[LDA] Nb2Se5 [I4/mmm]: unit cell volume = 537.0 Å³, number of formula units Z = 2
[r2SCAN] α-NbPt₃: unit cell volume = 125.1 Å³, number of atoms in the cell = 8
[PBEsol] nickel monogermanide [P2₁3, no. 198]: unit cell volume = 101.1 Å³, number of formula units Z = 4
[PBEsol] Ti2NbTe4 [C2/m]: unit cell volume = 321.7 Å³, number of formula units Z = 2
[r2SCAN] LiMnCl₃ (lithium manganese chloride) [P1, no. 1]: unit cell volume (Z = 4) = 410.2 Å³
[r2SCAN] URuSb (uranium ruthenium antimonide) [P6̄2m, no. 189]: unit cell volume (9 atoms) = 190.1 Å³, volume per atom = 21.12 Å³
[r2SCAN] Ruddlesden-Popper distrontium stannate [I4/mmm, no. 139]: unit cell volume = 208.9 Å³, number of atoms in the cell = 14, volume per atom = 14.92 Å³
[r2SCAN] CuVMo₂N₄ (copper vanadium molybdenum nitride) [P6̄m2, no. 187]: unit cell volume (8 atoms) = 80.64 Å³, volume per atom = 10.08 Å³
[LAK] β-magnesium molybdate: unit cell volume = 642.7 Å³, number of atoms in the cell = 48
[PBEsol] strontium titanium trioxide [Amm2, no. 38]: unit cell volume = 118.4 Å³, number of atoms in the cell = 10, volume per atom = 11.84 Å³
[r2SCAN] Cs₂LiPdF₆ (cesium lithium palladium fluoride) [C2/m, no. 12]: unit cell volume = 350.8 Å³, number of formula units Z = 2, volume per atom = 17.54 Å³
[PBE] La5MnPb3 [P63/mcm]: unit cell volume (18 atoms) = 583.9 Å³
[LDA] BaPbTe₂ (barium lead telluride) [P4/mmm, no. 123]: unit cell volume (4 atoms) = 147.1 Å³
[r²SCAN+U] GdMo₅O₈ (gadolinium molybdenum oxide) [P2₁/c, no. 14]: unit cell volume = 710.6 Å³, number of atoms in the cell = 56, volume per atom = 12.69 Å³
[PBE] zinc-blende boron nitride: unit cell volume = 47.61 Å³, number of atoms in the cell = 8
[PBE+D3(BJ)] β-cristobalite SiO2 [I-42d]: unit cell volume = 176.0 Å³, number of atoms in the cell = 12
[LDA] AuAgF₆ (gold silver fluoride) [P312, no. 149]: unit cell volume = 106.2 Å³, number of formula units Z = 1
[r2SCAN] Ti₂Pd₉Pt intermetallic [P4/mmm, no. 123]: unit cell volume (Z = 1) = 178.4 Å³
[r2SCAN] Ti₆Nb₂CN₇ [R3̄m, no. 166]: unit cell volume (hexagonal axes) = 474.2 Å³, number of atoms in the cell = 48, volume per atom = 9.880 Å³
[r2SCAN] Sr₅Si₃F [I4/mcm, no. 140]: unit cell volume (Z = 4) = 1025 Å³
[r2SCAN] CaLa₂Rh intermetallic [R3m, no. 160]: unit cell volume (hexagonal axes, 12 atoms) = 440.6 Å³, volume per atom = 36.72 Å³
[HSE06] In₆N₄PAs [P3m1, no. 156]: unit cell volume (Z = 1) = 226.1 Å³
[PBEsol] Ru3Rh2Al5 [P2/m]: unit cell volume = 131.3 Å³, number of formula units Z = 1
[r2SCAN] Pb3GeSi10 [R3m]: unit cell volume (hexagonal axes, Z = 3) = 1011 Å³